Calculated properties

Formula  Symmetry  Case  Theory  Remark  Cleavage energy [J/m2]
monoclinic FeNbSe4  Cm  free-standing 2D crystal, 2 layers thick  DFT (LDA)  doubtful: it includes the strain energy of another functional's geometry  0.22
monoclinic ordered GaTe0.5Se0.5  Cm  free-standing 2D crystal, 1L  PBE+D3(BJ)  -  0.31
rhombohedral ordered InTe0.5Se0.5  R3m  free-standing 2D crystal, 1L  r2SCAN+D3(BJ)  -  0.25
monoclinic ordered Hf0.5Zr0.5Se2  C2/m  free-standing 2D crystal, 3 layers thick  PET-OMat-S+D3(BJ) (machine-learned potential)  -  0.47
rhombohedral Bi2Te3  R-3m  free-standing 2D crystal, 3 layers thick  PBE+D3(BJ)  -  0.46
monoclinic TiSnSe4  C2/m  free-standing 2D crystal, 2 layers thick  PBE+D3(BJ)  doubtful  0.41
GeBi2Te4  R-3m  sheet, 2 layers  r2SCAN+rVV10  -  0.29
rhombohedral MoSTe  R3m  free-standing 2D crystal, 4 layers thick  DFT (LDA)  -  0.44
monoclinic ordered W0.5Mo0.5O3  Pm  free-standing 2D crystal, 1L  rev-vdW-DF2  -  0.30
Sb4SeTe5  P2/m  sheet, 2 layers  MACE-MPA-0+D3(BJ) (machine-learned potential)  -  0.48
monoclinic ordered Mg0.5Zn0.5Cl2  P2/m  free-standing 2D crystal, 2 layers thick  PET-OMAD-S+D3(BJ) (machine-learned potential)  -  0.30
rhombohedral WSTe  R3m  free-standing 2D crystal, 2 layers thick  PBE+D3(BJ)  -  0.79
1T-SnSe2  P-3m1  sheet, 5 layers  PBE+D3(BJ)  -  0.37
hexagonal InS  P63/mmc  free-standing 2D crystal, 2 layers thick  PBE+D3(BJ)  -  0.30
γ-InSe  R3m  free-standing 2D crystal, 2 layers thick  PBE+D4  -  0.31
orthorhombic Ge2PBr  Pmn21  free-standing 2D crystal, 1L  DFT (LDA)  -  0.19
TlGaTeS  R3m  sheet, 2 layers  PET-MAD-S 1.6 (machine-learned potential)  doubtful: it includes the strain energy of another functional's geometry  0.10
monoclinic ThTe2I2  C2/m  free-standing 2D crystal, 2 layers thick  PET-MAD-S 1.6+D3(BJ) (machine-learned potential)  -  0.23
rhombohedral CdInAlS4  R3m  free-standing 2D crystal, 1L  PBE+D3(BJ)  -  0.29
monoclinic As2Se3  C2/m  free-standing 2D crystal, 1L  PBE+D3(BJ)  -  0.50
2H-SnS2  P-3m1  free-standing 2D crystal, 4 layers thick  PET-MAD-S 1.6+D3(BJ) (machine-learned potential)  -  0.30
orthorhombic V2O5  Pmmn  free-standing 2D crystal, 2 layers thick  PET-OMat-S+D3(BJ) (machine-learned potential)  -  0.45
monoclinic Sb2S3  C2/m  free-standing 2D crystal, 2 layers thick  SevenNet-0+D3(BJ) (machine-learned potential)  -  0.38
3R-MoSSe  R3m  sheet, 3 layers  PBE+D3(BJ)  -  0.65